Crystal & Space group & Theory & Absorption of a small sphere in water (400 to 700 nm) [μm²/μm³] & Absorption of a small sphere in water (700 to 1350 nm) [μm²/μm³] \\
\hline
CoNi2Sb6 & P-31m & r2SCAN & 7.9 & 1.9 \\
La1 Nb1 Y1 & P4/nmm & r2SCAN & 16 & 4.4 \\
Al2 Au1 Mg8 & Immm & r2SCAN & 7.2 & 2.8 \\
Hf2 In4 Y1 & I4/mmm & r2SCAN & 14 & 6.4 \\